r²SCAN+rVV10 gives monoclinic NiPSe$_{3}$ (C2/m) (at 600 kelvin) a lattice thermal conductivity along the a axis within a single 100 nm grain of 3.9 W/mK, a single-grain lattice thermal conductivity κ$_{l}$ (b axis, 100 nm grain) of 3.6 W/mK and a lattice contribution to the thermal conductivity along c within one grain of size 100 nm of 0.76 W/mK.

r²SCAN+rVV10 predicts that KYS2 (R-3m) (at 300 K) has a lattice thermal conductivity along the a axis within a single 100 nm grain of 5.3 W/mK, a single-grain lattice thermal conductivity κ$_{l}$ (b axis, 100 nm grain) of 5.3 W/mK and a lattice contribution to the thermal conductivity along c within one grain of size 100 nm of 2.2 W/mK.

r²SCAN+rVV10 predicts that orthorhombic Sr$_{3}$ScP$_{3}$ (Pnma) (at 300 kelvin) has a lattice thermal conductivity along the a axis within a single 100 nm grain of 1.1 W/mK, a single-grain lattice thermal conductivity κ$_{l}$ (b axis, 100 nm grain) of 2.5 W/mK and a lattice contribution to the thermal conductivity along c within one grain of size 100 nm of 1.4 W/mK.

DFT (r2SCAN) gives monoclinic Y$_{3}$ONS$_{2}$ (C2/m) (at 300 kelvin) a lattice thermal conductivity along the a axis within a single 100 nm grain of 3.8 W/mK, a single-grain lattice thermal conductivity κ$_{l}$ (b axis, 100 nm grain) of 7.4 W/mK and a lattice contribution to the thermal conductivity along c within one grain of size 100 nm of 3.0 W/mK.

DFT (r2SCAN) gives orthorhombic CdAsP (I2$_{1}$2$_{1}$2$_{1}$) (at 600 kelvin) a lattice thermal conductivity along the a axis within a single 100 nm grain of 2.0 W/mK, a single-grain lattice thermal conductivity κ$_{l}$ (b axis, 100 nm grain) of 0.94 W/mK and a lattice contribution to the thermal conductivity along c within one grain of size 100 nm of 1.2 W/mK.

r²SCAN+U gives orthorhombic Na$_{2}$NiO$_{2}$ (Cmc2$_{1}$) (at 600 kelvin) a lattice thermal conductivity along the a axis within a single 100 nm grain of 9.0 W/mK, a single-grain lattice thermal conductivity κ$_{l}$ (b axis, 100 nm grain) of 2.0 W/mK and a lattice contribution to the thermal conductivity along c within one grain of size 100 nm of 1.7 W/mK.

r²SCAN+rVV10 gives triclinic Cu(NO$_{3}$)$_{2}$ (P$\bar{1}$) (at 300 kelvin) a lattice thermal conductivity along the a axis within a single 100 nm grain of 5.6 W/mK, a single-grain lattice thermal conductivity κ$_{l}$ (b axis, 100 nm grain) of 2.9 W/mK and a lattice contribution to the thermal conductivity along c within one grain of size 100 nm of 1.0 W/mK.

r²SCAN+rVV10 gives γ-GeSe (P6$_{3}$mc) (at 600 kelvin) a lattice thermal conductivity along the a axis within a single 100 nm grain of 3.0 W/mK, a single-grain lattice thermal conductivity κ$_{l}$ (b axis, 100 nm grain) of 3.0 W/mK and a lattice contribution to the thermal conductivity along c within one grain of size 100 nm of 0.27 W/mK.

r²SCAN+rVV10 gives hexagonal SrCuSb (P6$_{3}$/mmc) (at 300 kelvin) a lattice thermal conductivity along the a axis within a single 100 nm grain of 4.2 W/mK, a single-grain lattice thermal conductivity κ$_{l}$ (b axis, 100 nm grain) of 4.2 W/mK and a lattice contribution to the thermal conductivity along c within one grain of size 100 nm of 2.3 W/mK.

r²SCAN+U predicts that Bi2MnRuO8 (Cmmm) (at 600 K) (remark: metallic, and in good metals electrons carry most of the heat; the lattice part leaves out scattering by electrons, so may be too high) has a lattice thermal conductivity along the a axis within a single 100 nm grain of 3.3 W/mK, a single-grain lattice thermal conductivity κ$_{l}$ (b axis, 100 nm grain) of 2.7 W/mK and a lattice contribution to the thermal conductivity along c within one grain of size 100 nm of 3.6 W/mK.

DFT (r2SCAN) gives Zn2Sc2O5 (R3m) (at 300 K) a lattice thermal conductivity along the a axis within a single 100 nm grain of 8.9 W/mK, a single-grain lattice thermal conductivity κ$_{l}$ (b axis, 100 nm grain) of 8.9 W/mK and a lattice contribution to the thermal conductivity along c within one grain of size 100 nm of 3.7 W/mK.

r²SCAN+rVV10 gives monoclinic BiCdO$_{2}$Cl (P2$_{1}$/m) (at 300 kelvin) a lattice thermal conductivity along the a axis within a single 100 nm grain of 0.82 W/mK, a single-grain lattice thermal conductivity κ$_{l}$ (b axis, 100 nm grain) of 3.2 W/mK and a lattice contribution to the thermal conductivity along c within one grain of size 100 nm of 1.8 W/mK.

r²SCAN+rVV10 predicts that tetragonal In$_{2}$Te$_{5}$ (I4/m) (at 300 kelvin) has a lattice thermal conductivity along the a axis within a single 100 nm grain of 1.4 W/mK, a single-grain lattice thermal conductivity κ$_{l}$ (b axis, 100 nm grain) of 1.4 W/mK and a lattice contribution to the thermal conductivity along c within one grain of size 100 nm of 2.0 W/mK.

r²SCAN+rVV10 predicts that orthorhombic BiAuO$_{3}$ (Pnma) (at 300 kelvin) has a lattice thermal conductivity along the a axis within a single 100 nm grain of 1.6 W/mK, a single-grain lattice thermal conductivity κ$_{l}$ (b axis, 100 nm grain) of 6.7 W/mK and a lattice contribution to the thermal conductivity along c within one grain of size 100 nm of 5.0 W/mK.

r²SCAN+U gives triclinic La$_{5}$Mo$_{2}$O$_{12}$ (P1) (at 300 kelvin) a lattice thermal conductivity along the a axis within a single 100 nm grain of 2.9 W/mK, a single-grain lattice thermal conductivity κ$_{l}$ (b axis, 100 nm grain) of 3.1 W/mK and a lattice contribution to the thermal conductivity along c within one grain of size 100 nm of 2.4 W/mK.

r²SCAN+U gives triclinic SrMgNi(PO$_{4}$)$_{2}$ (P$\bar{1}$) (at 600 kelvin) a lattice thermal conductivity along the a axis within a single 100 nm grain of 1.7 W/mK, a single-grain lattice thermal conductivity κ$_{l}$ (b axis, 100 nm grain) of 1.4 W/mK and a lattice contribution to the thermal conductivity along c within one grain of size 100 nm of 1.4 W/mK.

DFT (r2SCAN) gives triclinic Ca$_{2}$WN$_{3}$ (P$\bar{1}$) (at 300 kelvin) a lattice thermal conductivity along the a axis within a single 100 nm grain of 2.1 W/mK, a single-grain lattice thermal conductivity κ$_{l}$ (b axis, 100 nm grain) of 2.6 W/mK and a lattice contribution to the thermal conductivity along c within one grain of size 100 nm of 2.4 W/mK.

r²SCAN+rVV10 gives PbAl(OH)2F3 (P-1) (at 300 K) a lattice thermal conductivity along the a axis within a single 100 nm grain of 2.3 W/mK, a single-grain lattice thermal conductivity κ$_{l}$ (b axis, 100 nm grain) of 1.5 W/mK and a lattice contribution to the thermal conductivity along c within one grain of size 100 nm of 2.1 W/mK.

DFT (r2SCAN) gives cotunnite-type ThS$_{2}$ (at 300 kelvin) a lattice thermal conductivity along the a axis within a single 100 nm grain of 1.9 W/mK, a single-grain lattice thermal conductivity κ$_{l}$ (b axis, 100 nm grain) of 2.1 W/mK and a lattice contribution to the thermal conductivity along c within one grain of size 100 nm of 1.6 W/mK.

DFT (r2SCAN) gives orthorhombic Cu$_{3}$VSe$_{2}$S$_{2}$ (Cmm2) (at 300 kelvin) a lattice thermal conductivity along the a axis within a single 100 nm grain of 4.0 W/mK, a single-grain lattice thermal conductivity κ$_{l}$ (b axis, 100 nm grain) of 4.0 W/mK and a lattice contribution to the thermal conductivity along c within one grain of size 100 nm of 3.8 W/mK.

r²SCAN+U gives ZnCo3O7 (R-3) (at 600 K) a lattice thermal conductivity along the a axis within a single 100 nm grain of 8.9 W/mK, a single-grain lattice thermal conductivity κ$_{l}$ (b axis, 100 nm grain) of 8.9 W/mK and a lattice contribution to the thermal conductivity along c within one grain of size 100 nm of 2.0 W/mK.

DFT (r2SCAN) predicts that ScGaS3 (Pnma) (at 600 K) has a lattice thermal conductivity along the a axis within a single 100 nm grain of 1.4 W/mK, a single-grain lattice thermal conductivity κ$_{l}$ (b axis, 100 nm grain) of 5.4 W/mK and a lattice contribution to the thermal conductivity along c within one grain of size 100 nm of 1.7 W/mK.